Calculated properties

DFT (r2SCAN) predicts that potassium copper niobium sulfide (KCu2NbS4) [Pma2] has a unit cell volume of 406.7 Å³ and a number of formula units Z of 2.